| compound | space group | system | method | remark | result |
|---|---|---|---|---|---|
| WSb2S | C2/m | - | DFT (r2SCAN) | - | energy above hull (E_hull) 54 meV/atom; E_coh 4.29 eV per atom; Fermi-level density of states 0.15 per eV per atom; unrenormalised electronic heat capacity coefficient 1.44 mJ/(mol K²); volumetric mass density 7.84 g/cm^3; heat of formation with spin-orbit effects included -0.271 eV per atom |
| La8Zn7C8Bi | Cm, no. 8 | - | r2SCAN, harmonic | - | r2SCAN ratio of the top to the bottom of the first phonon gap (1 if gapless) 1.12; r2SCAN ZPE 46.0 meV/atom; r2SCAN vibrational entropy at 298 K 806 J/(mol K) |
| strontium calcium antimonide (SrCa2Sb2) | P-3m1, no. 164 | - | DFT (PBEsol) | - | lowest optical phonon frequency at Γ (imaginary shown as negative) 74.53 cm-1; mean electronic dielectric constant ε∞ 8.283; average linear thermal expansion coefficient at 300 K 12.93 ppm/K; mode-averaged Grüneisen parameter at T = 300 K 1.048; molar heat capacity at constant pressure and 300 K 122.25 J/(mol K); entropy at 298.15 K 208.70 J/(mol K) |
| lanthanum nickel oxide (LaNiO3) | R-3c, no. 167 | - | r2SCAN, harmonic, at constant volume | - | r²SCAN-calculated harmonic lattice heat capacity Cv at 298 K 103.0 J/(mol K) |
| Pd2TeO6 | P42/mnm, no. 136 | - | DFT (r2SCAN) | - | energy above hull (E_hull) 8 meV/atom; E_coh 3.75 eV per atom; Fermi-level density of states 0.16 per eV per atom; unrenormalised electronic heat capacity coefficient 3.33 mJ/(mol K²); volumetric mass density 7.02 g/cm^3; heat of formation with spin-orbit effects included -0.685 eV per atom |
| thallium protactinium neptunium sulfide (Tl3PaNp2S6) | C2/m, no. 12 | - | r2SCAN+rVV10 | - | energy above hull (E_hull) 90 meV/atom; E_coh 4.93 eV per atom; Fermi-level density of states 0.52 per eV per atom; unrenormalised electronic heat capacity coefficient 14.9 mJ/(mol K²); volumetric mass density 7.77 g/cm^3; heat of formation with spin-orbit effects included -1.324 eV per atom |
| SrCuAl intermetallic | C2/m, no. 12 | - | DFT (r2SCAN) | - | energy above hull (E_hull) 47 meV/atom; E_coh 3.31 eV per atom; Fermi-level density of states 0.50 per eV per atom; unrenormalised electronic heat capacity coefficient 3.54 mJ/(mol K²); volumetric mass density 4.05 g/cm^3 |
| amorphous ZnO-GeO2-In2O3 (molar ratio 69.8:26:4.2) | - | - | r2SCAN+rVV10 | a learned potential made the glass | phonon contribution to the entropy at 300 K 2.67 k_B per atom; ZPE 64.4 meV/atom |
| Ta4Mo intermetallic | - | (001)-oriented film, about 8 Å thick ({100} on the underlying cubic axes) | PBEsol+DMFT | - | Sommerfeld coefficient γ 9.285 mJ/(mol K²) |
| zirconium selenide (Zr2Se3) | P21/m, no. 11 | - | DFT (r2SCAN) | - | energy above hull (E_hull) 25 meV/atom; E_coh 5.36 eV per atom; Fermi-level density of states 0.12 per eV per atom; unrenormalised electronic heat capacity coefficient 1.40 mJ/(mol K²); volumetric mass density 5.79 g/cm^3 |
| YZrCu intermetallic | P4/nmm, no. 129 | - | DFT (r2SCAN) | - | energy above hull (E_hull) 57 meV/atom; E_coh 4.67 eV per atom; Fermi-level density of states 0.53 per eV per atom; unrenormalised electronic heat capacity coefficient 3.72 mJ/(mol K²); volumetric mass density 5.96 g/cm^3 |
| Ta2W3Mo2 intermetallic | R-3m, no. 166 | - | DFT (r2SCAN) | - | energy above hull (E_hull) 12 meV/atom; E_coh 7.43 eV per atom; Fermi-level density of states 0.39 per eV per atom; unrenormalised electronic heat capacity coefficient 6.44 mJ/(mol K²); volumetric mass density 16.08 g/cm^3; heat of formation with spin-orbit effects included -0.128 eV per atom |